First-principles data

When FrSn2Cl5 (I4/mcm) is calculated with r²SCAN+rVV10, the hole effective mass m_h* in the (001) plane is 2.5 m_0 and the c-axis hole effective mass is 8.5 m_0.
We ran r²SCAN+rVV10 on CaThBr₆ (C2/m) and found that its m_h* along [10−1] is 1.7 m_0, its m_h* along [101] is 4.0 m_0 and its hole mass along the b-axis is 6.1 m_0.
When Cs₂KCoCl₆ (Immm) is calculated with r²SCAN+U+rVV10, the c-axis hole effective mass is 2.9 m_0, the hole mass along the b-axis is 5.3 m_0 and the m*_h,a is 5.6 m_0.
We ran r²SCAN+U on NiCr(PO₄)₂ (P1) and found that its m_h* (18° from c) is 4.8 m_0, its effective mass of holes in a direction inclined at 11° to [1−10] is 14 m_0 and its effective mass of holes in a direction inclined at 18° to [11−1] is 15 m_0.
We ran r²SCAN+rVV10 on Cs2RbInBi2 (Ibam) and found that its m*_h,a is 0.73 m_0, its c-axis hole effective mass is 1.2 m_0 and its hole mass along the b-axis is 3.4 m_0.
We ran r2SCAN meta-GGA on CsAl₃P₆O₂₀ (Aea2) and found that its c-axis hole effective mass is 3.3 m_0, its m*_h,a is 5.9 m_0 and its hole mass along the b-axis is 9.2 m_0.
We ran r²SCAN+rVV10 on C₁₂H₁₂BrIO₂ (P-1) and found that its effective mass of holes in a direction inclined at 9° to [011] is 6.2 m_0, its effective hole mass along a direction tilted 22° from the normal to the b–c plane is 10 m_0 and its effective mass of holes in a direction inclined at 5° to [1−11] is 16 m_0.
When C20H34N4O4S2 (P-1) is calculated with r²SCAN+rVV10, the m_h* along [1−10] is 5.9 m_0 and the effective mass of holes in a direction inclined at 3° to [110] is 16 m_0.
When Cs₂Sr₂BiSb (P4mm) is calculated with r²SCAN+rVV10, the hole effective mass m_h* in the (001) plane is 2.4 m_0 and the c-axis hole effective mass is 0.82 m_0.
When Na₆TiBr₈ (R-3m) is calculated with r²SCAN+U+rVV10, the hole effective mass m_h* in the (001) plane is 13 m_0 and the c-axis hole effective mass is 33 m_0.
When K3BeZr6Cl15 (C2/c) is calculated with r²SCAN+rVV10, the c-axis hole effective mass is 1.7 m_0, the hole mass along the b-axis is 2.1 m_0 and the m_h* normal to the bc plane is 26 m_0.
We ran r²SCAN+rVV10 on Mg₅O₄(OH)₂ (P-3m1) and found that its hole effective mass m_h* in the (001) plane is 1.9 m_0.
We ran r2SCAN meta-GGA on BaCu(CO₃)F₂ (P6₃/m) and found that its hole effective mass m_h* in the (001) plane is 1.8 m_0.
We ran r²SCAN+rVV10 on CeSe₄Cl₆ (P-1) and found that its effective mass of holes in a direction inclined at 8° to [10−1] is 2.0 m_0, its m_h* (16° from b) is 3.5 m_0 and its effective mass of holes in a direction inclined at 17° to [1−11] is 9.4 m_0.
When C₆H₆NO₆PZn (P2₁/m) is calculated with r²SCAN+rVV10, the hole mass along the b-axis is 0.73 m_0, the effective mass of holes in a direction inclined at 3° to [101] is 5.9 m_0 and the effective mass of holes in a direction inclined at 4° to [10−1] is 32 m_0.
When Na₅AuSb₂ (R-3m) is calculated with r²SCAN+rVV10, the hole effective mass m_h* in the (001) plane is 0.67 m_0 and the c-axis hole effective mass is 0.81 m_0.
We ran r2SCAN meta-GGA on BiSnSbO6 (P312) and found that its hole effective mass m_h* in the (001) plane is 0.79 m_0 and its c-axis hole effective mass is 0.56 m_0.
We ran r2SCAN meta-GGA on K₂SrCeO₄ (P2/m) and found that its effective mass of holes in a direction inclined at 10° to [10−1] is 1.5 m_0, its hole mass along the b-axis is 13 m_0 and its effective mass of holes in a direction inclined at 8° to [101] is 15 m_0.
We ran r²SCAN+rVV10 on CsRbIn2Cl8 (I-4) and found that its hole effective mass m_h* in the (001) plane is 7.2 m_0.
We ran r²SCAN+rVV10 on Cs₃PdCl₅ (P4/mbm) and found that its hole effective mass m_h* in the (001) plane is 14 m_0 and its c-axis hole effective mass is 10 m_0.
We ran r2SCAN meta-GGA on Na₄SnGe₂S₆ (C2) and found that its m_h* along [101] is 1.4 m_0, its effective mass of holes in a direction inclined at 8° to [10−1] is 5.7 m_0 and its hole mass along the b-axis is 5.9 m_0.
We ran r2SCAN meta-GGA on KYO₂ (R-3m) and found that its hole effective mass m_h* in the (001) plane is 1.7 m_0 and its c-axis hole effective mass is 6.5 m_0.
We ran r²SCAN+rVV10 on Tl₃CrSe₃ (P2₁/m) and found that its m*_h,a is 0.19 m_0, its hole mass along the b-axis is 0.31 m_0 and its effective hole mass along the ab-plane normal is 29 m_0.
We ran r²SCAN+rVV10 on RbTiSe₂S (P-1) and found that its hole effective mass at 19° from the normal to the ab plane is 0.45 m_0, its m_h* (13° from b) is 1.0 m_0 and its effective mass of holes in a direction inclined at 22° to [11−1] is 7.6 m_0.